With r²SCAN, we obtain for Sr3CaSb4N4 (Cm, #8) a ΔE_f of -0.63 eV atom⁻¹.
Calculations on Fe4CoNiB4 (C2/m, #12) with HSE yield a total magnetic moment per atom of 1.38 μ_B/atom.
With GGA-PBEsol, we obtain for Hf2PtSi2 (Immm, #71) a ρ of 12.47 g cm⁻³, a mean NN distance of 2.517 Å, a unit cell dimension a of 3.771 Å, a b lattice parameter of 5.341 Å, a lattice parameter c of 8.044 Å and a mean Hf-site bond distance (CN = 15) of 3.047 Å.
With r²SCAN, we obtain for palmierite-type Sr3V2O8 an average Bader charge of Sr of 1.66 e, an average Bader charge of V of 2.23 e and an average Bader charge of O of -1.18 e.
Calculations on Ag2ZnBr2Cl2 (Pmn2_1, #31) with r2SCAN+rVV10 yield a principal component of the electric field gradient at the silver site of -5.39 ×10²¹ V/m², a η_Q(Ag) of 0.61, a principal component of the electric field gradient at the zinc site of -1.70 ×10²¹ V/m², a η_Q(Zn) of 0.29, a modulus of the zinc nuclear quadrupole coupling e²Qq/h of 5.01 MHz and a highest Zn NQR frequency of 1.48 MHz.
Calculations on Co4Ni2Ir3 (C2/m, #12) with r²SCAN yield a DOS at the Fermi level (SOC included) of 1.03 per eV per atom and an E_coh (SOC) of 5.16 eV atom⁻¹.
With HSE, we obtain for YbH4N2 (I41/amd) (remark: 4f levels left out) a computed smallest direct gap of 4.071 eV and a hole effective mass (harmonic mean over directions) of 0.984 m₀.
Calculations on neutral V_C (next to 6 Nb) in TaNb3C4 (Pm-3m, #221) (relative to the pure elements, supercell of 32 atoms) with r²SCAN (remark: doubtful) yield an E_f of 0.37 eV.
Calculations on electrons in SrCaMgAs2 (Cmc21) with HSE06 + spin-orbit coupling yield a S at carrier concentration 1e+18 cm⁻³ and T = 900 K of -539 μV/K, a S at carrier concentration 1e+19 cm⁻³ and T = 900 K of -343 μV/K, a S at carrier concentration 1e+20 cm⁻³ and T = 900 K of -166 μV/K and a S at carrier concentration 1e+21 cm⁻³ and T = 900 K of -72 μV/K.
Calculations on MgCd2S3 (Cmc2_1, #36) with r2SCAN+rVV10 yield a cell volume per atom of 24.1 Å³/atom.
With r²SCAN, we obtain for Y2PdCuGa4 (Amm2) a resistivity at 300 K with current parallel to a of 42 μΩ·cm, a 300 K resistivity in the b direction of 26 μΩ·cm and a resistivity parallel to c at 300 K of 26 μΩ·cm.
With HSE, we obtain for NbRuCo2 (P4/mmm, #123) a lowest q = 0 optical phonon frequency ν_opt (minus sign if imaginary) of 179.0 cm^-1.
Calculations on Fm-3m NdS(100) on P-3m1 La2O3(0001) with r2SCAN+rVV10 with HSE06 band edges (remark: this method failed a lab check: a barrier's change between two metals on one substrate; 4f levels left out) yield an n-type SBH of 1.04 eV and a p-type SBH of 4.24 eV.
With HSE, we obtain for Cs3PdF6 (P4/mnc, #128) a largest sphere-integrated Pd moment magnitude of 0.61 Bohr magnetons and a largest sphere-integrated F moment magnitude of 0.12 Bohr magnetons.
With r²SCAN, we obtain for Lu3YO6 (R3, #146) (temperature: 300) a max. principal κ_L (300 K, BTE, r2SCAN) of 11.66 W m⁻¹ K⁻¹, a lattice contribution to the thermal conductivity at 300 K (directional average, single isotope per element, r2SCAN + BTE) of 11.42 W m⁻¹ K⁻¹, a fractional four-phonon contribution to the inverse lifetime of heat-carrying phonons at 300 K from Boltzmann transport theory at the r2SCAN level of 3.0 %, a phonon mean-free-path at a normalised accumulated thermal conductivity of 0.5 at 300 K (Peierls–Boltzmann equation, r²SCAN) of 130.5 nm, a lattice thermal conductivity along the a axis at 300 K from the Boltzmann transport equation with r2SCAN of 11.66 W m⁻¹ K⁻¹ and a component of the lattice thermal conductivity tensor along b at 300 K (DFT-r2SCAN, BTE) of 11.66 W m⁻¹ K⁻¹.
Calculations on TiNbInC (P-6m2) with r²SCAN yield a CIE L* of 75, a CIELAB red-green coordinate a* of -3, a CIE b* of -1 and a C* of 3.